| formula | symmetry | system | functional | remark | result |
|---|---|---|---|---|---|
| KSi | P-43n, cubic | - | r2SCAN | - | linear pressure coefficient of Eg 88.8 meV/GPa; calculated ∂Eg/∂(ln V) -1.58 eV; calculated direct band gap deformation potential ∂Eg,dir/∂ln V -1.58 eV; K 17.8 GPa |
| MgIr₂Si₂ | I4/mmm, tetragonal | - | r2SCAN | - | interband imaginary permittivity ε″ at 0.5 eV 13; interband imaginary permittivity ε″ at 0.75 eV 19; interband imaginary permittivity ε″ at 1 eV 17; interband imaginary permittivity ε″ at 1.25 eV 20; interband imaginary permittivity ε″ at 1.5 eV 16; interband imaginary permittivity ε″ at 2 eV 15 |
| Bi₂FeIrO₈ | Cmmm, orthorhombic | - | r2SCAN+U | - | stiffness coefficient c11 315 GPa; stiffness coefficient c12 -1.9 GPa; stiffness coefficient c13 166 GPa; stiffness coefficient c22 270 GPa; stiffness coefficient c23 72.1 GPa; stiffness coefficient c33 318 GPa |
| NiGe(BO₃)₂ | R-3, rhombohedral | - | r2SCAN+U | - | bulk modulus B0 193 GPa |
| AgSnSe | P2₁/c, monoclinic | Mössbauer signal from 119Sn nuclei | r2SCAN+rVV10 | - | Sn isomer shift δ (vs. CaSnO₃ or SnO₂) 2.67 mm/s; quadrupole splitting (QS) at the Sn site 1.43 mm/s; principal EFG component Vzz at the Sn site -16.4 ×10²¹ V/m²; Sn-site field-gradient asymmetry parameter 0.57 |
| Nb2PtN | Cmcm | - | r2SCAN | - | ρ × λ (worst axis) 65.4 ×10⁻¹⁶ Ω m² |
| MgZnF4 | Pnc2 | at 600 K | r2SCAN | - | cubic anharmonic force as a percentage of the harmonic force at classical thermal displacements 29; percent of heat-carrying phonon scattering due to four-phonon processes 12; percentage contribution of tunneling to thermal conductivity 24 |
| Ca₂AgGe₂Si | Fmmm, orthorhombic | - | r2SCAN | - | stiffness coefficient c44 28.0 GPa; stiffness coefficient c55 58.1 GPa; stiffness coefficient c66 28.4 GPa |
| MgInSi | P2₁/m, monoclinic | - | r2SCAN | - | CIELAB lightness L* 79; CIELAB a* 3; colour coordinate b* -2; CIELAB chroma 4 |
| Ca₂Cu₃Al | P6₃/mmc, hexagonal | - | OFR2 | doubtful: it includes the strain energy of another functional's geometry | formation enthalpy -0.18 eV/atom |
| B2 TiPt | Pm-3m | - | LAK | doubtful: it includes the strain energy of another functional's geometry | relative energy E_rel (reference: Pmma structure) 152.9 meV atom⁻¹ |
| As₄Se₂S₃ | C2/c, monoclinic | - | r2SCAN+rVV10 | elastically unstable | stiffness coefficient c44 4.4 GPa; stiffness coefficient c55 15.9 GPa; stiffness coefficient c66 -2.7 GPa; stiffness coefficient c15 -7.3 GPa; stiffness coefficient c25 3.6 GPa; stiffness coefficient c35 -5.5 GPa |
| wurtzite LiI | - | - | r2SCAN+rVV10 | - | principal EFG component Vzz at the Li site 0.00 ×10²¹ V/m²; principal EFG component Vzz at the I site 0.054 ×10²¹ V/m²; I-site field-gradient asymmetry parameter 0.00; I quadrupolar coupling magnitude 0.898 MHz; highest nuclear quadrupole resonance frequency of iodine 0.269 MHz |
| Mg2ZrNbN4 | P2/m | - | r2SCAN | - | minimum Nb–N interatomic distance 2.15 Å; minimum Zr–N interatomic distance 2.21 Å; minimum Mg–N interatomic distance 2.22 Å |
| Ba₉In₄H | I4/m, tetragonal | - | r2SCAN | - | H 1s orbital occupancy per atom 1.6; occupied H 1s band center relative to the Fermi level -3.97 eV |
| AgPdPtF₆ | P4₂nm, tetragonal | - | r2SCAN | - | Curie temperature (Tc) 112 K; TMF 142 K; Curie–Weiss temperature 142 K; energy width of the spin-wave spectrum 121 meV; spin wave stiffness parameter Dsw 431 meV Å²; exchange stiffness constant 1.3 pJ/m |